Computed values

Calculations on Co3RhSn3Ge3Te6 (space group R-3, No. 148) with HSE06 hybrid DFT yield a calculated direct gap E_g^dir of 0.98 eV.

With r²SCAN+rVV10 and r²SCAN, we obtain for Sn(SCN)F (space group Pnma, No. 62) a Frohlich constant for electrons of 5.27, an electron-polaron binding energy E_b of 152 meV and an average ħω_LO of 27 meV.

With r²SCAN+rVV10 with HSE06 band edges, we obtain for the GdAlO3 (001) (Pnma)/ZnS (110) (F-43m) interface (remark: 4f levels left out) a VBM of GdAlO3 relative to ZnS of -1.83 eV and a CBM of GdAlO3 relative to ZnS of 1.61 eV.

Calculations on indium titanium iridium oxide (InTiIrO6) (space group P42nm, No. 102) with r2SCAN meta-GGA yield a mean Bader basin volume V_Bader of In of 11.3 Å^3, a mean Bader basin volume V_Bader of Ti of 7.0 Å^3, a mean Bader basin volume V_Bader of Ir of 11.3 Å^3 and a mean Bader basin volume V_Bader of O of 12.1 Å^3.

Calculations on neutral V_{Zn} (site 1 of 2) in ordered Mg0.25Zn0.75O (space group Cmcm, No. 63) (periodic cell with 32 atoms) with r2SCAN meta-GGA yield a M_tot per cell of 2 Bohr magnetons and a highest spin magnetic moment among all atomic sites of 0.352 Bohr magnetons.

With r2SCAN meta-GGA, we obtain for intermetallic Ca3Pt2Sn4 (space group C2/m, No. 12) an atomic volume of 25.1 Å3/atom.

Calculations on intermetallic CoPd4Ni2Cu (space group P4mm, No. 99) with PET-OMat-S (machine-learned potential) yield a VRH shear modulus G of 64.12 GPa, a Young's modulus (Voigt–Reuss–Hill average) of 170.2 GPa, an elastic modulus C11 of 256.9 GPa, an elastic modulus C12 of 93.23 GPa, an elastic modulus C13 of 144.0 GPa and an elastic modulus C33 of 201.6 GPa.

With PBE0, we obtain for Ga_{Mg}-Al_{Mg} in magnesium oxide (MgO) an association energy (Al_{Mg}^1+ + Ga_{Mg}^1+ -> (Al_{Mg}–Ga_{Mg})^2+, positive means attraction) of -0.41 eV and an association energy (Al_{Mg}^1+ + Ga_{Mg}^1- -> (Al_{Mg}–Ga_{Mg})^0, positive means attraction) of 0.37 eV.

Calculations on lithium protactinium titanium sulfide (LiPaTiS4) (space group Imma, No. 74) with r2SCAN meta-GGA yield a calculated energy gap E_g in the insulating spin channel of 2.37 eV.

Calculations on zinc manganese telluride (ZnMnTe2) (space group P-4m2, No. 115) (300 K) with r²SCAN+rVV10 yield a frequency at 50% cumulative lattice thermal conductivity of 30 1/cm and a frequency at 90% cumulative lattice thermal conductivity of 66 1/cm.

With a dielectric-dependent hybrid + spin-orbit coupling, we obtain for Sr0.5Ca0.5SnO3/La0.5Y0.5Ga0.5Sc0.5O3 on La0.5Y0.5Ga0.5Sc0.5O3(001) a VBM of Sr0.5Ca0.5SnO3 relative to La0.5Y0.5Ga0.5Sc0.5O3 of -0.697 eV, a calculated band gap of Sr0.5Ca0.5SnO3 of 4.944 eV and a calculated band gap of La0.5Y0.5Ga0.5Sc0.5O3 of 6.713 eV.

With r2SCAN meta-GGA, we obtain for titanium ruthenium antimonide (Ti2Ru3Sb2) (space group R3m, No. 160) (remark: without LO-TO splitting) a highest-frequency Γ mode without LO–TO splitting of 271 1/cm.

With r2SCAN meta-GGA, we obtain for a (010) slab of zinc vanadium oxide (ZnVO3) (space group P-1, No. 2) (O-terminated, with VO beneath) a magnetization integrated within the sphere around each topmost V atom of 0.69 Bohr magnetons.

Calculations on intermetallic Pt3Cu2 (space group R-3m, No. 166) (pressurized to 12 GPa) with PET-OMat-S (machine-learned potential) yield a lowest zone-center optical phonon frequency (negative if imaginary) of 48.58 1/cm.

Calculations on scandium nitride (Sc3N2) (space group P-3m1, No. 164) with r2SCAN meta-GGA yield a Sc root mean square displacement (1D RMSD) at 298 K of 0.062 Å and a N root mean square displacement (1D RMSD) at 298 K of 0.068 Å.

With r²SCAN+rVV10, we obtain for BC9N2Br2Cl5F2 (space group P-1, No. 2) a calculated direct gap E_g^dir of 1.67 eV.

Calculations on Ag3BrI2 (space group Imm2) with r2SCAN meta-GGA yield a polycrystalline transverse sound velocity of 0.878 km s⁻¹ and a Debye temperature (elastic) of 92.02 K.

With DFT (PBEsol), we obtain for LiCdPS4 (space group I-4, No. 82) a calculated E_g (direct) of 3.010 eV.

Calculations on LaMn2Al9 (space group P6/mmm) with r2SCAN meta-GGA yield a mean Bader basin volume V_Bader of La of 25.5 Å^3, a mean Bader basin volume V_Bader of Mn of 33.0 Å^3 and a mean Bader basin volume V_Bader of Al of 13.7 Å^3.

With r²SCAN+rVV10, we obtain for Sr2PdAs2 (space group C2/m) a stiffness matrix element C11 of 96.5 GPa, a stiffness matrix element C12 of 35.7 GPa, a stiffness matrix element C13 of 42.4 GPa, a stiffness matrix element C22 of 108 GPa, a stiffness matrix element C23 of 41.1 GPa and a stiffness matrix element C33 of 90.0 GPa.

Calculations on BaNd2NiO5 (space group Immm) (at 300 K) with r²SCAN+U yield a third-order anharmonic force in classically sampled thermal configurations as a percent of the harmonic force of 15, a percentage share of four-phonon interactions in the scattering of heat-conducting phonons of 21 and a wave-like tunneling share of κ_L in percent of 19.

Calculations on C16H12Br2CuN4 (space group P-1, No. 2) with HSE06 hybrid DFT yield a maximum absolute site-projected moment within Cu spheres of 0.72 Bohr magnetons.

With r2SCAN meta-GGA, we obtain for the (10-1) surface of AgP2 (space group P21/c) (ending in P over P and Ag) an isotropic surface stress f (tensile positive) of 0.9 N/m.

Calculations on Ba2SrY2Cu2PtO10 (space group C2/m, No. 12) with r2SCAN meta-GGA yield a root-mean-square displacement of barium atoms along a at 298 K of 0.072 Å, a square root of the b-axis mean-square displacement of Ba at 298 K of 0.081 Å, a Ba c-axis RMS displacement at 298 K of 0.114 Å, a root-mean-square displacement of strontium atoms along a at 298 K of 0.079 Å, a square root of the b-axis mean-square displacement of Sr at 298 K of 0.078 Å and a Sr c-axis RMS displacement at 298 K of 0.091 Å.